Calculated properties

Q: What does MACE-MPA-0 (machine-learned potential) give for Cs3BiSbBr9 (P3m1)?
A: The conventional cell volume (Z = 1) is 581.7 Å³.